First-principles data

Sn3CGe2 in P3m1
functional: LDA
unit cell volume: 143.6 Å³
number of formula units Z: 1

MnFePt2 in I-4m2
functional: PBEsol
conventional cell volume (Z = 2): 109.0 Å³

NiAs-type PtSb in P63/mmc
functional: PBE
volume of the unit cell: 85.67 Å³
number of formula units Z: 2
volume per atom: 21.42 Å³

Y3PbB in Pm-3m
functional: PBEsol
volume of the conventional unit cell (Z = 1): 123.7 Å³

pyrite-type RhTe2
functional: r2SCAN+rVV10
cell volume (12 atoms): 271.0 Å³
volume per atom: 22.58 Å³

In4AlP2As3 in Cm
functional: HSE06
unit-cell volume: 522.5 Å³
number of formula units Z: 2

NbNi5 in C2/m
functional: PBEsol
unit cell volume: 136.7 Å³
number of atoms in the cell: 12

YPt8P2 in C2/m
functional: r²SCAN
cell volume: 356.6 Å³
number of atoms in the cell: 22
volume per atom: 16.21 Å³

LiScAlNbO6 in Pm
functional: MACE-MPA-0+D3(BJ) (machine-learned potential)
conventional cell volume (Z = 1): 123.5 Å³
volume per atom: 12.35 Å³

Cr5O6F6 in C2/m
functional: r2SCAN+U
unit cell volume (34 atoms): 350.2 Å³

AgCuAl in P3m1
functional: PBE
unit cell volume: 45.85 Å³
number of atoms in the cell: 3

Cu2CdVS2Se2 in Fmm2
functional: PBEsol
unit cell volume: 655.4 Å³
number of atoms in the cell: 32
volume per atom: 20.48 Å³

ZnAl5 in Cmmm
functional: r²SCAN
unit-cell volume: 188.8 Å³
number of formula units Z: 2

Hf3Nb5N8 in Pmm2
functional: PET-OMat-S (machine-learned potential)
unit cell volume (Z = 1): 179.0 Å³

fluorite-type HgF2
functional: PBEsol
volume of the conventional unit cell: 170.7 Å³
number of formula units Z: 4

TaNbO5 in Pm
functional: LDA
unit cell volume: 93.15 Å³
number of atoms in the cell: 7

AgInS2O8 in C2/m
functional: r²SCAN
unit cell volume: 325.3 Å³
number of formula units Z: 2

InAl8 in I4/mmm
functional: PET-OMat-S (machine-learned potential)
cell volume (Z = 2): 319.4 Å³
volume per atom: 17.74 Å³

LiYSSe in R3m
functional: HISS
unit-cell volume (hexagonal axes): 259.0 Å³
number of formula units Z: 3
volume per atom: 21.59 Å³

HfSiO4 in F-43m
functional: SevenNet-0 (machine-learned potential)
volume of the conventional unit cell (24 atoms): 559.7 Å³

Mn8CN in Fm-3m
functional: HSE06
unit cell volume: 563.7 Å³
number of atoms in the cell: 40
volume per atom: 14.09 Å³

CdZnSnPbAs4 in I-4
functional: PBEsol
cell volume V: 435.3 Å³
number of atoms in the cell: 16

Nd2GeB2O8 in Pbcn
functional: r²SCAN
volume of the unit cell: 586.0 Å³
number of atoms in the cell: 52

Cu2InGaO4 in P-3m1
functional: PBE
conventional cell volume: 104.1 Å³
number of formula units Z: 1

Mg5S3Te2 in I-4m2
functional: PBEsol+D3(BJ)
remark: doubtful: it relaxed to a cell whose proportions differ from the given one's by over 8%
volume of the conventional unit cell (20 atoms): 515.7 Å³

MgCdPtO4 in Cc
functional: r²SCAN
conventional cell volume: 1024 Å³
number of atoms in the cell: 84

CsBaBr3 in I4/mcm
functional: TPSS
volume of the conventional unit cell (20 atoms): 958.9 Å³
volume per atom: 47.94 Å³

Ti2Ru in Cmcm
functional: r²SCAN
unit cell volume (12 atoms): 182.3 Å³
volume per atom: 15.19 Å³

HfRu3AlN3 in P-6m2
functional: optB88-vdW
volume of the conventional unit cell: 193.7 Å³
number of atoms in the cell: 16
volume per atom: 12.11 Å³

CaMg4S5 in C2/m
functional: r²SCAN
unit cell volume: 373.8 Å³
number of formula units Z: 2

RbLiS in P-6m2
functional: AM05
volume of the conventional unit cell: 75.49 Å³
number of formula units Z: 1

Rb2LaBiSe4 in P2/m
functional: PBEsol
unit cell volume (Z = 1): 257.4 Å³
volume per atom: 32.17 Å³